When Ti2SiGe in C2/m is calculated with PET-MAD-S 1.6 (machine-learned potential), the bulk modulus B is 124 GPa.

We ran DFT (r2SCAN) on LuOsGe in P-62m and found that its mass per unit volume is 14.05 g/cm3, its signed distance to the hull of all other phases (positive above) is -9 meV atom⁻¹, its cohesive energy is 6.07 eV atom⁻¹ and its density of states at the Fermi energy is 0.25 per eV per atom.

We ran r²SCAN+rVV10 on ZrCl4 (zirconium tetrachloride) in C2/m and found that its total magnetic moment per atom is 0.00 μB/atom.

When VCoSi in F-43m is calculated with DFT-PBEsol (remark: without LO-TO splitting), the highest Γ-point phonon frequency is 373 1/cm.

When a freestanding sheet of ordered MoTe1.5S0.5 in Cm (3L) is calculated with r²SCAN+rVV10, the cleaving energy is 0.38 J m-2.

We ran DFT-PBEsol on NbRuAl2 in I-4m2 (remark: without LO-TO splitting) and found that its highest Γ-point phonon frequency is 361 1/cm.

When rhombohedral LaNiO3 (double counting: fixed, kelvin: 600) is calculated with PBEsol+DMFT at 600 K with a fixed double counting, the proportion of states on the magnetic ions at the poorer edge of the DMFT band gap, defined as 0 if the gap is absent or set by a broad band is 0.0 %.

When LuMn2Rh4Sn in P4/mmm is calculated with DFT (r2SCAN), the mean atomic volume is 15.8 Å³ per atom.

We ran DFT (r2SCAN) on Li2CoSi2N5 in Cmc2_1 and found that its mean atomic volume is 9.9 Å³ per atom.

We ran hybrid DFT (HSE06) on CsK4SbTe in P4/mmm and found that its calculated electronic band gap is 1.25 eV.

When TaWNb2 in Fm-3m is calculated with DFT-PBEsol (remark: without LO-TO splitting), the highest Γ-point phonon frequency is 221 1/cm.

When CaIr2Be2 in P4/nmm is calculated with DFT (r2SCAN), the mass per unit volume is 10.03 g/cm3, the cohesive energy is 5.21 eV atom⁻¹ and the density of states at the Fermi energy is 0.57 per eV per atom.

When Y2O2Se (yttrium oxyselenide) in P-3m1 is calculated with the Wannier-Mott model (on r²SCAN's masses and permittivity), the exciton binding energy in the hydrogenic Wannier model is 0.152 eV and the a_exc (Wannier-Mott) is 9.3 angstrom.

We ran DFT (r2SCAN) on Yb3Ag11 in Amm2 and found that its mass per unit volume is 10.28 g/cm3, its cohesive energy is 2.88 eV atom⁻¹ and its density of states at the Fermi energy is 0.596 per eV per atom.

When TlCu2Br3 in Cc is calculated with r²SCAN+rVV10, the rigidity modulus is 3 GPa and the E is 10 GPa.

We ran DFT-PBE on a neutral P vacancy (site 2 of 2) in Ti2P in P-62m (periodic cell with 27 atoms) (remark: doubtful) and found that its near-Fermi-level density of states (DOS, window half-width ≈ 0.4 eV) is 0.711 states/eV per atom.